Simulation summary

Formula & Symmetry & Theory & Result \\
\hline
Be3GaAsTe3 & R3m & r2SCAN meta-GGA & heat of formation -0.45 eV atom⁻¹ \\
La₃ZnAg₂ intermetallic & P3̄m1, trigonal & DFT (PBEsol) & atomic volume 26.1 Å³ per atom \\